{"compound": "orthorhombic SrAu₁₀Bi", "space_group": "Pmmm", "method": "r²SCAN", "energy above hull [meV/atom]": 30, "cohesive energy [eV/atom]": 3.41, "states at Fermi level [per eV per atom]": 0.32, "unenhanced Sommerfeld coefficient [mJ/(mol K²)]": 9.1, "density [g/cm³]": 14.9, "formation energy with spin-orbit coupling [eV/atom]": -0.219}
{"compound": "orthorhombic HfTiC₂", "space_group": "Pmmn", "method": "PBEsol+DMFT", "electronic heat capacity coefficient γ [mJ/(mol K²)]": 1.392}
{"compound": "tetragonal Ni₃Co₄Al", "space_group": "P4/mmm", "method": "PBEsol+DMFT", "electronic heat capacity coefficient γ [mJ/(mol K²)]": 96.88}
{"compound": "Pd2Si", "space_group": "P-62m", "method": "r²SCAN", "density at 300 K [g/cm³]": 9.32, "static bulk modulus [GPa]": 188, "bulk modulus at 0 K [GPa]": 185, "bulk modulus at 300 K [GPa]": 178, "heat capacity at constant pressure at 300 K [J/(mol K)]": 72.0, "specific heat at 300 K [J/(g K)]": 0.299, "measured": "density 9.6 g/cm³"}
{"compound": "orthorhombic Co₃RuPtNi₃", "space_group": "Fmmm", "method": "PBEsol+DMFT", "electronic heat capacity coefficient γ [mJ/(mol K²)]": 111.68}
{"compound": "LaCoGeN", "space_group": "P4/nmm", "method": "PBEsol+DMFT", "electronic heat capacity coefficient γ [mJ/(mol K²)]": 4.892}
{"compound": "tetragonal In₂AsP", "space_group": "P4̄m2", "method": "r²SCAN+rVV10, harmonic, at constant volume", "harmonic heat capacity at 298 K by r2SCAN [J/(mol K)]": 92.4}
{"compound": "PbNiO3", "space_group": "R3c", "method": "r²SCAN+U, quasi-harmonic to first order, at constant pressure, with the electrons' part, if any", "heat capacity at constant pressure at 300 K by r2SCAN+U [J/(mol K)]": 102.0}
{"compound": "Tb2FeGa8", "space_group": "P4/mmm", "method": "r²SCAN", "energy above hull [meV/atom]": 20, "states at Fermi level [per eV per atom]": 0.32, "unenhanced Sommerfeld coefficient [mJ/(mol K²)]": 8.4, "density [g/cm³]": 7.80, "net moment without 4f moments [μB per formula unit]": 0.00}
{"compound": "orthorhombic NbTe₃", "space_group": "Cmcm", "method": "r²SCAN+D4, harmonic, at constant volume", "harmonic heat capacity at 298 K by r2SCAN [J/(mol K)]": 96.4}
{"compound": "Fe3NiAs4", "space_group": "Pm", "method": "r²SCAN, harmonic, at constant volume", "harmonic heat capacity at 298 K by r2SCAN [J/(mol K)]": 185.6}
{"compound": "tetragonal Ti₃Au₂Ga", "space_group": "P4/mmm", "method": "r²SCAN", "energy above hull [meV/atom]": 31, "cohesive energy [eV/atom]": 4.42, "states at Fermi level [per eV per atom]": 0.56, "unenhanced Sommerfeld coefficient [mJ/(mol K²)]": 7.98, "density [g/cm³]": 10.19, "formation energy with spin-orbit coupling [eV/atom]": -0.492}
{"compound": "tetragonal Hf₂MnCdC", "space_group": "P4/mmm", "method": "PBEsol+DMFT", "electronic heat capacity coefficient γ [mJ/(mol K²)]": 8.540}
{"compound": "Y8NiTe4Se3", "space_group": "R-3m", "method": "r²SCAN+rVV10", "energy above hull [meV/atom]": 15, "cohesive energy [eV/atom]": 5.24, "states at Fermi level [per eV per atom]": 0.35, "unenhanced Sommerfeld coefficient [mJ/(mol K²)]": 13.1, "density [g/cm³]": 5.96, "formation energy with spin-orbit coupling [eV/atom]": -1.628}
{"compound": "TiZnAl6", "space_group": "P4/mmm", "method": "r²SCAN", "energy above hull [meV/atom]": 59, "cohesive energy [eV/atom]": 3.62, "states at Fermi level [per eV per atom]": 0.40, "unenhanced Sommerfeld coefficient [mJ/(mol K²)]": 7.60, "density [g/cm³]": 3.61}
{"compound": "Ti3P-type Nb₃Si", "method": "PBEsol with the coupling to phonons", "Sommerfeld coefficient γ [mJ/(mol K²)]": 7.40, "measured": "Nb3Si (A15, Pm-3n): Sommerfeld coefficient 24 mJ/(mol K²)"}
{"compound": "rhombohedral Sr₃Fe₂(SeO₃)₆", "space_group": "R3̄c", "method": "r²SCAN+U", "isochoric heat capacity (50 K) [J/(mol K)]": 119, "isochoric heat capacity (100 K) [J/(mol K)]": 278, "isochoric heat capacity (200 K) [J/(mol K)]": 461, "isochoric heat capacity (298 K) [J/(mol K)]": 557, "isochoric heat capacity (600 K) [J/(mol K)]": 667, "isochoric heat capacity (1000 K) [J/(mol K)]": 702}
{"compound": "a-Mo₀.₆Y₀.₂₄Ti₀.₁₆", "method": "r²SCAN", "remark": "a learned potential made the glass", "vibrational entropy at 300 K [k_B per atom]": 4.39, "zero-point energy [meV/atom]": 27.8}
{"compound": "Ag₉In₄ co-doped with Cu (14 of 36 Ag sites) and Ga (3 of 16 In sites)", "method": "r²SCAN", "volume change on forming from the elements [%]": -7.76, "heat of formation [eV/atom]": -0.0379, "energy above competing phases [eV/atom]": 0.026}
{"compound": "V7Ru", "space_group": "I4/mmm", "system": "-4.5% uniaxial strain along [001], other dimensions held", "method": "PBEsol+DMFT", "electronic heat capacity coefficient γ [mJ/(mol K²)]": 20.552}
{"compound": "VCr4Ir5", "space_group": "P4/mmm", "method": "r²SCAN", "energy above hull [meV/atom]": 20, "cohesive energy [eV/atom]": 5.73, "states at Fermi level [per eV per atom]": 1.13, "unenhanced Sommerfeld coefficient [mJ/(mol K²)]": 26.5, "density [g/cm³]": 14.86, "formation energy with spin-orbit coupling [eV/atom]": -0.302}
{"compound": "monoclinic Y₃CoSn₃", "space_group": "C2/m", "method": "r²SCAN", "energy above hull [meV/atom]": 56, "cohesive energy [eV/atom]": 4.51, "states at Fermi level [per eV per atom]": 0.56, "unenhanced Sommerfeld coefficient [mJ/(mol K²)]": 9.24, "density [g/cm³]": 6.54, "formation energy with spin-orbit coupling [eV/atom]": -0.677}
{"compound": "A15 Nb₃Os", "method": "r²SCAN", "energy above hull [meV/atom]": 0.0, "cohesive energy [eV/atom]": 7.16, "states at Fermi level [per eV per atom]": 0.65, "unenhanced Sommerfeld coefficient [mJ/(mol K²)]": 6.16, "density [g/cm³]": 11.43, "formation energy with spin-orbit coupling [eV/atom]": -0.315, "measured": "density 11.59 g/cm³"}
{"compound": "tetragonal Ta₂W₂Mo", "space_group": "I4mm", "method": "PBEsol+DMFT", "electronic heat capacity coefficient γ [mJ/(mol K²)]": 6.070}
{"compound": "rhombohedral Ba₃Mn₂IrO₉", "space_group": "R3̄m", "method": "r²SCAN+U", "vibrational entropy (50 K) [J/(mol K)]": 32, "vibrational entropy (100 K) [J/(mol K)]": 99, "vibrational entropy (200 K) [J/(mol K)]": 232, "vibrational entropy (298 K) [J/(mol K)]": 342, "vibrational entropy (600 K) [J/(mol K)]": 574, "vibrational entropy (1000 K) [J/(mol K)]": 759}
{"compound": "cubic CrRu", "space_group": "Pm3̄m", "method": "PBEsol+DMFT", "electronic heat capacity coefficient γ [mJ/(mol K²)]": 22.12}
{"compound": "Nb3AuN", "space_group": "Pm-3m", "method": "PBEsol+DMFT", "electronic heat capacity coefficient γ [mJ/(mol K²)]": 12.980}
{"compound": "δ′-niobium nitride (NbN)", "space_group": "P6₃/mmc", "system": "pressure: 2.5 GPa", "method": "PET-OMAD-S (machine-learned potential)", "entropy at 298.15 K [J/(mol K)]": 31.90, "measured": "NbN (phase not stated) at ambient pressure: standard entropy 34.52 J/(mol K) (298 K)"}
{"compound": "rhombohedral Mg₄Pd₅Sn₆", "space_group": "R3m", "method": "r²SCAN", "energy above hull [meV/atom]": 1, "cohesive energy [eV/atom]": 3.65, "states at Fermi level [per eV per atom]": 0.39, "unenhanced Sommerfeld coefficient [mJ/(mol K²)]": 13.7, "density [g/cm³]": 7.02, "formation energy with spin-orbit coupling [eV/atom]": -0.514}
{"compound": "monoclinic Ag₂SnAsTe₄", "space_group": "P2/m", "method": "r²SCAN+rVV10", "energy above hull [meV/atom]": 21, "cohesive energy [eV/atom]": 2.96, "states at Fermi level [per eV per atom]": 0.20, "unenhanced Sommerfeld coefficient [mJ/(mol K²)]": 3.84, "density [g/cm³]": 7.29, "formation energy with spin-orbit coupling [eV/atom]": -0.093}
{"compound": "Ba3NpNb2O9", "space_group": "P-3m1", "method": "r²SCAN", "energy above hull [meV/atom]": 39, "cohesive energy [eV/atom]": 6.44, "states at Fermi level [per eV per atom]": 0.29, "unenhanced Sommerfeld coefficient [mJ/(mol K²)]": 10.3, "density [g/cm³]": 7.25, "formation energy with spin-orbit coupling [eV/atom]": -3.180}
{"compound": "monoclinic lead selenate (PbSeO4)", "space_group": "P2₁/c", "method": "r²SCAN", "isochoric heat capacity (50 K) [J/(mol K)]": 39.6, "isochoric heat capacity (100 K) [J/(mol K)]": 67.2, "isochoric heat capacity (200 K) [J/(mol K)]": 97.2, "isochoric heat capacity (298 K) [J/(mol K)]": 114.6, "isochoric heat capacity (600 K) [J/(mol K)]": 137.4, "isochoric heat capacity (1000 K) [J/(mol K)]": 144.6, "measured": "heat capacity 104 J/(mol K) (298.15 K)"}